tetragonal MoMn₂Ga (space group P4/mmm) by SevenNet-0 (machine-learned potential) -> volume 14 A^3/atom
orthorhombic CaYNi₂ (space group Amm2) by r2SCAN meta-GGA -> volume 21 A^3/atom
tetragonal NaAlGe (space group P4/nmm) by HSE06 with spin–orbit coupling -> Seebeck coefficient S of the undoped material at 300 K 31 μV/K, Seebeck coefficient S of the undoped material at 600 K 49 μV/K, Seebeck coefficient S of the undoped material at 900 K 53 μV/K
Ga4Al4Te3SeS4 (space group P3m1), -4.5% uniaxial strain along [11-20] by r²SCAN+D3(BJ) (remark: doubtful) -> reciprocal of the direction-averaged inverse hole effective mass 0.274 m_0
HfZr3Ti4Al6 (space group Imm2) by TM -> density of states within about 0.4 eV of the Fermi energy 0.654 states/eV per atom
orthorhombic BaAg₂P₄ (space group Fddd) by r2SCAN meta-GGA -> principal EFG component Vzz at the Ba site 12.0 ×10²¹ V/m², EFG asymmetry parameter η at the Ba site 0.22, magnitude of the Ba quadrupole coupling constant 68.7 MHz, position of the highest-frequency peak in the barium NQR spectrum 34.6 MHz, principal EFG component Vzz at the Ag site 2.75 ×10²¹ V/m², EFG asymmetry parameter η at the Ag site 0.75
LiPuO3 (space group Pnma) by r2SCAN meta-GGA -> density-of-states mass of conduction electrons 1.8 m_0, electron effective density of states (Nc) at 300 K 5.9e+19 per cm³, gap to the next-higher conduction band in the same spin channel 0.00 eV, energy separation to the opposite-spin conduction band minimum 0.91 eV, effective mass of holes 2.6 m_0, mdh* 1.7 m_0
monoclinic CoFeGe₂O₆ (space group C2/c) by r²SCAN+U -> mean local plus induced spin moment per Co atom 3 Bohr magnetons, mean local plus induced spin moment per Fe atom 4 Bohr magnetons
Rh3Ir2 (space group P21/m) by r2SCAN meta-GGA -> bare intraband plasma frequency ħω_p 8.40 eV, lowest principal unscreened plasma frequency 8.27 eV, lowest-energy plasmon 9.00 eV, LSPR quality factor −ε′/ε″ (λ = 633 nm) 0.89, solar absorptivity of the opaque material 18 %, luminous transmittance T_lum for a 10 nm thin film 9 %
monoclinic HfO2 (space group P21/c), S on O's site next to interstitial Li by r2SCAN meta-GGA (remark: a level of S_O–Li_i may be missing) -> E(3+/+) - E_VBM 1.07 eV
CaPb2P2 (space group P63/mmc) by r²SCAN+rVV10 -> mean Bader effective charge QB of Ca 1.44 e, mean Bader effective charge QB of Pb 0.56 e, mean Bader effective charge QB of P -1.28 e
rhombohedral ZnMoF₆ (space group R3̄) by r²SCAN+U shifted to the HSE06 gap -> computed onset–gap separation (E_onset − E_gap) 2.25 eV, threshold energy for direct absorption of 10 per micrometer 5.48 eV, absorption coefficient at 589 nm from direct transitions 0.00 per μm, limiting efficiency of a 0.5-micrometre-thick solar cell based on the direct absorption spectrum 2.5 %
triclinic KNpH₂F₈ (space group P1̄) by r²SCAN+rVV10 -> energy above hull (E_hull) 29 meV per atom, E_coh per atom 4.37 eV atom⁻¹, crystal density 4.28 g/cm³, DFT+SOC formation energy -2.914 eV atom⁻¹
tetragonal BaSc₄Zn₅ (space group P4/mmm) by r2SCAN meta-GGA -> first-neighbor distance r(Sc–Zn) 2.82 Å, smallest barium–barium separation d_min 3.42 Å
tetragonal Cu₂AgAu₉ (space group P4/mmm) by r2SCAN meta-GGA -> density of electronic states at εF 0.28 per eV per atom
cubic ordered ZnTe₀.₇₅Se₀.₂₅ (space group P4̄3m), p-type transport by r²SCAN with spin–orbit coupling -> 300 K Seebeck coefficient when doped to 1e+18 carriers per cubic centimeter 462 μV/K, 300 K Seebeck coefficient when doped to 1e+19 carriers per cubic centimeter 268 μV/K, 300 K Seebeck coefficient when doped to 1e+20 carriers per cubic centimeter 105 μV/K, 300 K Seebeck coefficient when doped to 1e+21 carriers per cubic centimeter 32 μV/K